Calculated properties

compound, symmetry, method, heat of formation [eV atom⁻¹]
HoIn15Sb16, Cm, r2SCAN+rVV10, -0.22